Calculations on PdIrNi2 [R-3m] with DFT (r2SCAN) yield a magnitude of CQ(Pd) of 72.9 MHz and a max. NQR freq. (Pd) of 21.9 MHz.
Calculations on hexagonal InSc3 with DFT (r2SCAN) yield a magnitude of CQ(In) of 12.6 MHz and a max. NQR freq. (In) of 2.11 MHz.
Calculations on CoZnLi2F6 [R3] with r²SCAN+U yield a magnitude of CQ(Co) of 93.5 MHz and a max. NQR freq. (Co) of 20.0 MHz.
Calculations on Ga4SrBaO8 [P-31m] with DFT (r2SCAN) yield a magnitude of CQ(Sr) of 58.9 MHz, a max. NQR freq. (Sr) of 9.81 MHz, a gallium electric field gradient (Vzz) of 1.49 ×10²¹ V/m², an EFG asymmetry parameter η at the Ga site of 0.00, a magnitude of CQ(Ga) of 6.16 MHz and a max. NQR freq. (Ga) of 3.08 MHz.
With DFT (r2SCAN), we obtain for Pd2Mg3Sr2 [C2/m] a magnitude of CQ(Pd) of 91.5 MHz and a max. NQR freq. (Pd) of 24.6 MHz.
Calculations on RbK2CmV2O8 [P-3m1] with DFT (r2SCAN) yield a magnitude of CQ(K) of 1.24 MHz, a max. NQR freq. (K) of 0.619 MHz, a vanadium electric field gradient (Vzz) of -2.72 ×10²¹ V/m², an EFG asymmetry parameter η at the V site of 0.00, a magnitude of CQ(V) of 3.42 MHz and a max. NQR freq. (V) of 0.732 MHz.
With r²SCAN+rVV10, we obtain for Bi2GaRb2Cs [Ibam] a magnitude of CQ(Rb) of 17.5 MHz, a max. NQR freq. (Rb) of 8.97 MHz, a gallium electric field gradient (Vzz) of 0.72 ×10²¹ V/m², an EFG asymmetry parameter η at the Ga site of 0.71, a magnitude of CQ(Ga) of 2.99 MHz and a max. NQR freq. (Ga) of 1.61 MHz.
Calculations on Rb4IO6 [R-3c] with DFT (r2SCAN) yield a magnitude of CQ(O) of 7.55 MHz and a max. NQR freq. (O) of 2.09 MHz.
With DFT (r2SCAN), we obtain for InNi2Sc [Pmma] a magnitude of CQ(In) of 112 MHz and a max. NQR freq. (In) of 18.3 MHz.
Calculations on GaNi9Ta2 [P4/mmm] with DFT (r2SCAN) yield a magnitude of CQ(Ga) of 0.712 MHz and a max. NQR freq. (Ga) of 0.356 MHz.
Calculations on Al4Mo3Hf2 [Fmmm] with DFT (r2SCAN) yield a magnitude of CQ(Al) of 8.79 MHz and a max. NQR freq. (Al) of 2.54 MHz.
Calculations on C28H28N2Ni2O14 [P-1] with r²SCAN+rVV10 yield a magnitude of CQ(Ni) of 6.20 MHz and a max. NQR freq. (Ni) of 3.27 MHz.
With DFT (r2SCAN), we obtain for GaPt6Ba2B [R-3m] a magnitude of CQ(Ga) of 47.8 MHz and a max. NQR freq. (Ga) of 23.9 MHz.
Calculations on Al3Ga2SrBa2 [P6_3/mmc] with DFT (r2SCAN) yield a magnitude of CQ(Sr) of 2.51 MHz, a max. NQR freq. (Sr) of 0.419 MHz, a gallium electric field gradient (Vzz) of -3.79 ×10²¹ V/m², an EFG asymmetry parameter η at the Ga site of 0.00, a magnitude of CQ(Ga) of 15.7 MHz and a max. NQR freq. (Ga) of 7.84 MHz.
Calculations on Ga2PdDy [Cmcm] with DFT (r2SCAN) yield a magnitude of CQ(Ga) of 15.8 MHz and a max. NQR freq. (Ga) of 7.98 MHz.
Calculations on InMg2K2Cl7 [I4/mmm] with r²SCAN+rVV10 yield a magnitude of CQ(Mg) of 1.19 MHz, a max. NQR freq. (Mg) of 0.358 MHz, an indium electric field gradient (Vzz) of 0.40 ×10²¹ V/m², an EFG asymmetry parameter η at the In site of 0.00, a magnitude of CQ(In) of 7.55 MHz and a max. NQR freq. (In) of 1.26 MHz.
With DFT (r2SCAN), we obtain for GaAu6Hf2 [C2/m] a magnitude of CQ(Ga) of 9.08 MHz and a max. NQR freq. (Ga) of 4.61 MHz.
Calculations on ZnSc2N [Cmcm] with DFT (r2SCAN) yield a magnitude of CQ(N) of 0.218 MHz and a max. NQR freq. (N) of 0.178 MHz.
With DFT (r2SCAN), we obtain for Zn2PtBaGe [I4mm] a magnitude of CQ(Zn) of 4.79 MHz, a max. NQR freq. (Zn) of 1.28 MHz, a germanium electric field gradient (Vzz) of 3.95 ×10²¹ V/m², an EFG asymmetry parameter η at the Ge site of 0.00, a magnitude of CQ(Ge) of 18.7 MHz and a max. NQR freq. (Ge) of 3.12 MHz.
With r²SCAN+U, we obtain for UCs2I2Cl4 [I4/mmm] a magnitude of CQ(I) of 180 MHz, a max. NQR freq. (I) of 54.0 MHz, a chlorine electric field gradient (Vzz) of 2.13 ×10²¹ V/m², an EFG asymmetry parameter η at the Cl site of 0.41, a magnitude of CQ(Cl) of 4.20 MHz and a max. NQR freq. (Cl) of 2.16 MHz.
Calculations on GaVNi2 [I4/mmm] with DFT (r2SCAN) yield a magnitude of CQ(V) of 3.18 MHz, a max. NQR freq. (V) of 0.680 MHz, a gallium electric field gradient (Vzz) of 2.87 ×10²¹ V/m², an EFG asymmetry parameter η at the Ga site of 0.00, a magnitude of CQ(Ga) of 11.9 MHz and a max. NQR freq. (Ga) of 5.94 MHz.
With DFT (r2SCAN), we obtain for CoGa2Al6 [Immm] a magnitude of CQ(Ga) of 0.619 MHz and a max. NQR freq. (Ga) of 0.319 MHz.
Calculations on HfGeCl6 [P-31c] with r²SCAN+rVV10 yield a magnitude of CQ(Ge) of 1.93 MHz, a max. NQR freq. (Ge) of 0.322 MHz, a chlorine electric field gradient (Vzz) of -7.29 ×10²¹ V/m², an EFG asymmetry parameter η at the Cl site of 0.48, a magnitude of CQ(Cl) of 14.4 MHz and a max. NQR freq. (Cl) of 7.48 MHz.
Calculations on TiLaSiO5 [C2/c] with r²SCAN+U yield a magnitude of CQ(Ti) of 28.3 MHz, a max. NQR freq. (Ti) of 6.05 MHz, a silicon electric field gradient (Vzz) of 1.01 ×10²¹ V/m² and an EFG asymmetry parameter η at the Si site of 0.10.